Simulation summary

Al2 Ta1 (Pnma)
functional: DFT (r2SCAN)
lattice constant a: 5.671 Å
lattice constant b: 3.827 Å
lattice constant c: 8.845 Å
density: 8.129 g/cm³
mean distance to the nearest neighbour: 2.685 Å
mean distance from Al to its 12 nearest neighbours: 2.834 Å

Cd1 Hg2 S1 Te3 Zn1 (Amm2), -0.8% (001) biaxial strain
functional: hybrid DFT (HSE06)
calculated band gap: 0.66 eV

C1 Si1 (C2/m), uniaxial strain ε = -3.6% along [100]
functional: GFN1-xTB (tight binding)
lowest optical phonon at the zone centre (negative if imaginary): 203.4 cm⁻¹

Nb3 O24 P6 Sb1 (Pc)
functional: r²SCAN shifted to the HSE06 gap
refractive index at 589 nm (at 3° from c): 1.94
refractive index at 589 nm (along b): 1.95
refractive index at 589 nm (nearly perpendicular to the bc plane): 1.96